DFT results

| Compound | Space group | Functional | Remark | Result |
|---|---|---|---|---|
| MnRhPtIn | I-4m2 | DFT-r2SCAN | - | energy above hull (E_hull) 35 meV atom⁻¹; atomization energy per atom 4.79 eV/atom; electronic density of states at the Fermi level N(EF) 0.17 per eV per atom; bare Sommerfeld coefficient 1.60 mJ/(mol K²); crystal density 12.38 g/cm³; formation energy per atom including spin-orbit coupling -0.587 eV/atom |
| RhPd | P3m1 | DFT-r2SCAN | - | energy above hull (E_hull) 59 meV atom⁻¹; atomization energy per atom 4.71 eV/atom; electronic density of states at the Fermi level N(EF) 1.57 per eV per atom; bare Sommerfeld coefficient 7.38 mJ/(mol K²); crystal density 12.13 g/cm³ |
| InMo4O6 | P4/mbm | r²SCAN+U | - | energy above hull (E_hull) 279 meV atom⁻¹; electronic density of states at the Fermi level N(EF) 0.14 per eV per atom; bare Sommerfeld coefficient 3.6 mJ/(mol K²); crystal density 6.81 g/cm³ |
| Co2Zn2Ga | P4/mbm | DFT-r2SCAN | - | energy above hull (E_hull) 112 meV atom⁻¹; atomization energy per atom 3.05 eV/atom; electronic density of states at the Fermi level N(EF) 0.03 per eV per atom; bare Sommerfeld coefficient 0.30 mJ/(mol K²); crystal density 7.97 g/cm³ |
| Mg6In2Ga | P-62m | DFT-r2SCAN | - | energy above hull (E_hull) 0.0 meV atom⁻¹; atomization energy per atom 2.14 eV/atom; electronic density of states at the Fermi level N(EF) 0.30 per eV per atom; bare Sommerfeld coefficient 6.30 mJ/(mol K²); crystal density 3.78 g/cm³ |
| Mg2ZrSn | P4/mmm | DFT-r2SCAN | - | energy above hull (E_hull) 18 meV atom⁻¹; atomization energy per atom 3.41 eV/atom; electronic density of states at the Fermi level N(EF) 0.37 per eV per atom; bare Sommerfeld coefficient 3.44 mJ/(mol K²); crystal density 5.06 g/cm³; formation energy per atom including spin-orbit coupling -0.314 eV/atom |
| Tb3Cu4Sn4 | Immm | DFT-r2SCAN | 4f levels left out | energy above hull (E_hull) 0.0 meV atom⁻¹; electronic density of states at the Fermi level N(EF) 0.19 per eV per atom; bare Sommerfeld coefficient 5.0 mJ/(mol K²); crystal density 8.84 g/cm³; formation energy per atom including spin-orbit coupling -0.577 eV/atom |
| Sc4Rh2PdSn | R-3m | DFT-r2SCAN | - | energy above hull (E_hull) 102 meV atom⁻¹; atomization energy per atom 5.15 eV/atom; electronic density of states at the Fermi level N(EF) 0.49 per eV per atom; bare Sommerfeld coefficient 9.28 mJ/(mol K²); crystal density 6.91 g/cm³; formation energy per atom including spin-orbit coupling -0.854 eV/atom |
| NaPt5Ge2 | Immm | DFT-r2SCAN | - | energy above hull (E_hull) 11 meV atom⁻¹; atomization energy per atom 5.10 eV/atom; electronic density of states at the Fermi level N(EF) 0.32 per eV per atom; bare Sommerfeld coefficient 6.00 mJ/(mol K²); crystal density 13.91 g/cm³; formation energy per atom including spin-orbit coupling -0.413 eV/atom |
| Ca3LaIn4 | P4/mmm | DFT-r2SCAN | - | energy above hull (E_hull) 8 meV atom⁻¹; atomization energy per atom 3.07 eV/atom; electronic density of states at the Fermi level N(EF) 0.48 per eV per atom; bare Sommerfeld coefficient 8.96 mJ/(mol K²); crystal density 5.15 g/cm³ |
| Ti3Pt4 | R-3 | DFT-r2SCAN | - | energy above hull (E_hull) 56 meV atom⁻¹; atomization energy per atom 6.21 eV/atom; electronic density of states at the Fermi level N(EF) 0.66 per eV per atom; bare Sommerfeld coefficient 10.78 mJ/(mol K²); crystal density 13.96 g/cm³; formation energy per atom including spin-orbit coupling -0.945 eV/atom |
| Sc4Pt5Al | P4/mmm | DFT-r2SCAN | - | energy above hull (E_hull) 53 meV atom⁻¹; atomization energy per atom 6.05 eV/atom; electronic density of states at the Fermi level N(EF) 0.42 per eV per atom; bare Sommerfeld coefficient 9.8 mJ/(mol K²); crystal density 11.51 g/cm³; formation energy per atom including spin-orbit coupling -1.215 eV/atom |
| ZrTa5 | Cmmm | DFT-r2SCAN | - | energy above hull (E_hull) 107 meV atom⁻¹; atomization energy per atom 7.48 eV/atom; electronic density of states at the Fermi level N(EF) 1.46 per eV per atom; bare Sommerfeld coefficient 20.70 mJ/(mol K²); crystal density 14.71 g/cm³; formation energy per atom including spin-orbit coupling 0.096 eV/atom |
| La2Pt4In5 | Fmmm | DFT-r2SCAN | - | energy above hull (E_hull) 141 meV atom⁻¹; atomization energy per atom 4.63 eV/atom; electronic density of states at the Fermi level N(EF) 0.34 per eV per atom; bare Sommerfeld coefficient 8.8 mJ/(mol K²); crystal density 10.79 g/cm³; formation energy per atom including spin-orbit coupling -0.735 eV/atom |
| PdCuAu2 | P4/mmm | DFT-r2SCAN | - | energy above hull (E_hull) 14 meV atom⁻¹; atomization energy per atom 3.81 eV/atom; electronic density of states at the Fermi level N(EF) 0.30 per eV per atom; bare Sommerfeld coefficient 2.88 mJ/(mol K²); crystal density 15.16 g/cm³; formation energy per atom including spin-orbit coupling -0.115 eV/atom |
| Ba8Cu8O19 | P1 | DFT-r2SCAN | - | energy above hull (E_hull) 39 meV atom⁻¹; atomization energy per atom 4.66 eV/atom; electronic density of states at the Fermi level N(EF) 0.16 per eV per atom; bare Sommerfeld coefficient 13.3 mJ/(mol K²); crystal density 6.16 g/cm³ |
| HfZr2Ni4Si4 | Immm | DFT-r2SCAN | - | energy above hull (E_hull) 23 meV atom⁻¹; atomization energy per atom 5.89 eV/atom; electronic density of states at the Fermi level N(EF) 0.24 per eV per atom; bare Sommerfeld coefficient 6.3 mJ/(mol K²); crystal density 7.60 g/cm³; formation energy per atom including spin-orbit coupling -0.883 eV/atom |
| MgTiCo2 | Fm-3m | DFT-r2SCAN | - | energy above hull (E_hull) 86 meV atom⁻¹; atomization energy per atom 4.08 eV/atom; electronic density of states at the Fermi level N(EF) 0.37 per eV per atom; bare Sommerfeld coefficient 3.52 mJ/(mol K²); crystal density 5.98 g/cm³ |
| La8IrAg2 | C2/m | DFT-r2SCAN | - | energy above hull (E_hull) 49 meV atom⁻¹; atomization energy per atom 4.28 eV/atom; electronic density of states at the Fermi level N(EF) 0.96 per eV per atom; bare Sommerfeld coefficient 24.9 mJ/(mol K²); crystal density 7.40 g/cm³; formation energy per atom including spin-orbit coupling -0.251 eV/atom |
| Na4Ce3MnSe8 | R-3m | r²SCAN+rVV10 | - | energy above hull (E_hull) 14 meV atom⁻¹; atomization energy per atom 4.37 eV/atom; electronic density of states at the Fermi level N(EF) 0.88 per eV per atom; bare Sommerfeld coefficient 33.1 mJ/(mol K²); crystal density 4.83 g/cm³ |
| K3ScOs2O9 | P-3m1 | DFT-r2SCAN | - | energy above hull (E_hull) 0.0 meV atom⁻¹; atomization energy per atom 5.14 eV/atom; electronic density of states at the Fermi level N(EF) 0.26 per eV per atom; bare Sommerfeld coefficient 9.3 mJ/(mol K²); crystal density 6.20 g/cm³; formation energy per atom including spin-orbit coupling -1.920 eV/atom |
| Hf2ZrCu | P4/mmm | DFT-r2SCAN | - | energy above hull (E_hull) 53 meV atom⁻¹; atomization energy per atom 5.64 eV/atom; electronic density of states at the Fermi level N(EF) 0.67 per eV per atom; bare Sommerfeld coefficient 6.32 mJ/(mol K²); crystal density 10.79 g/cm³; formation energy per atom including spin-orbit coupling -0.070 eV/atom |
| MoMn3Ga2C2 | P3m1 | DFT-r2SCAN | - | energy above hull (E_hull) 34 meV atom⁻¹; atomization energy per atom 4.68 eV/atom; electronic density of states at the Fermi level N(EF) 0.46 per eV per atom; bare Sommerfeld coefficient 8.56 mJ/(mol K²); crystal density 7.45 g/cm³ |
| V3RuIr6 | P21/m | DFT-r2SCAN | - | energy above hull (E_hull) 30 meV atom⁻¹; atomization energy per atom 6.79 eV/atom; electronic density of states at the Fermi level N(EF) 0.55 per eV per atom; bare Sommerfeld coefficient 12.9 mJ/(mol K²); crystal density 16.97 g/cm³; formation energy per atom including spin-orbit coupling -0.489 eV/atom |
| NiSnS | P213 | DFT-r2SCAN | - | energy above hull (E_hull) 0.0 meV atom⁻¹; atomization energy per atom 4.04 eV/atom; electronic density of states at the Fermi level N(EF) 0.10 per eV per atom; bare Sommerfeld coefficient 0.72 mJ/(mol K²); crystal density 6.83 g/cm³; formation energy per atom including spin-orbit coupling -0.418 eV/atom |
| Y2NiPt4Ga3 | P-4m2 | DFT-r2SCAN | - | energy above hull (E_hull) 59 meV atom⁻¹; atomization energy per atom 5.36 eV/atom; electronic density of states at the Fermi level N(EF) 0.47 per eV per atom; bare Sommerfeld coefficient 11.1 mJ/(mol K²); crystal density 11.44 g/cm³; formation energy per atom including spin-orbit coupling -0.935 eV/atom |
| La2Rh5Si2 | P4/mmm | DFT-r2SCAN | - | energy above hull (E_hull) 106 meV atom⁻¹; atomization energy per atom 5.82 eV/atom; electronic density of states at the Fermi level N(EF) 0.47 per eV per atom; bare Sommerfeld coefficient 10.08 mJ/(mol K²); crystal density 8.88 g/cm³ |
| Pd5Te7 | C2/m | DFT-r2SCAN | - | energy above hull (E_hull) 103 meV atom⁻¹; atomization energy per atom 3.28 eV/atom; electronic density of states at the Fermi level N(EF) 0.51 per eV per atom; bare Sommerfeld coefficient 14.4 mJ/(mol K²); crystal density 8.09 g/cm³; formation energy per atom including spin-orbit coupling -0.244 eV/atom |
| NbIr6Zn5 | Cmmm | DFT-r2SCAN | - | energy above hull (E_hull) 63 meV atom⁻¹; atomization energy per atom 5.07 eV/atom; electronic density of states at the Fermi level N(EF) 0.32 per eV per atom; bare Sommerfeld coefficient 9.0 mJ/(mol K²); crystal density 15.59 g/cm³; formation energy per atom including spin-orbit coupling -0.332 eV/atom |
| FeCrSe4 | C2/m | r²SCAN+rVV10 | - | energy above hull (E_hull) 46 meV atom⁻¹; atomization energy per atom 3.72 eV/atom; electronic density of states at the Fermi level N(EF) 0.35 per eV per atom; bare Sommerfeld coefficient 4.92 mJ/(mol K²); crystal density 5.86 g/cm³ |
| NiCu6Zn12 | R-3 | DFT-r2SCAN | - | energy above hull (E_hull) 33 meV atom⁻¹; atomization energy per atom 2.51 eV/atom; electronic density of states at the Fermi level N(EF) 0.28 per eV per atom; bare Sommerfeld coefficient 12.3 mJ/(mol K²); crystal density 8.21 g/cm³ |
| MnPt3Zn | C2/c | DFT-r2SCAN | - | energy above hull (E_hull) 74 meV atom⁻¹; atomization energy per atom 4.89 eV/atom; electronic density of states at the Fermi level N(EF) 0.46 per eV per atom; bare Sommerfeld coefficient 5.45 mJ/(mol K²); crystal density 15.92 g/cm³; formation energy per atom including spin-orbit coupling -0.512 eV/atom |